Computed values

| crystal | space group | system | method | remark | calculated direct band gap [eV] | expt. |
|---|---|---|---|---|---|---|
| B2PSb | R3m, No. 160 | +3% biaxial strain in the (0001) plane | GGA-PBEsol | - | 1.100 | - |
| MgTe | P6422, No. 181 | (10-10) facet, 6.5 Å film | HSE06@PBE | - | 2.958 | bulk MgTe (zincblende, F-43m): band gap = 3.4 eV (direct, low temperature) |
| KN3 | P4/mmm, No. 123 | - | HSE06@PBE | - | 4.798 | - |
| CsTaSe3 | P63mc, No. 186 | - | GGA-PBE | - | 0.213 | - |
| monoclinic BaBiO3 | C2/m | - | TPSS | - | 1.089 | - |
| In4Se3S | P3m1 | +4.5% shear strain between [11-20] and [0001] | rev-vdW-DF2 | - | 0.299 | - |
| 3C-SiC | F-43m | +2% uniaxial strain along [110] | PBE+D3 | doubtful | 4.381 | unstrained SiC (3C, F-43m): smallest direct gap = 6.0 eV (298 K) |
| LiZnP | F-43m | - | HSE06 hybrid DFT | - | 2.604 | - |